Simulation summary

Calculations on Sr2PdAs2 [C2/m] with r²SCAN+rVV10 yield a ΔE_hull of 45 meV/atom, an E_coh of 4.01 eV per atom, a density of states at the Fermi energy of 0.43 per eV per atom, an unenhanced Sommerfeld coefficient γ of 5.10 mJ/(mol K²) and a crystallographic density D_x of 5.63 g/cm3. With r2SCAN meta-GGA, we obtain for Sc₂Ni₁₅Cu₂ [R-3m] a ΔE_hull of 38 meV/atom, an E_coh of 4.64 eV per atom, a density of states at the Fermi energy of 1.02 per eV per atom, an unenhanced Sommerfeld coefficient γ of 45.6 mJ/(mol K²) and a crystallographic density D_x of 8.09 g/cm3.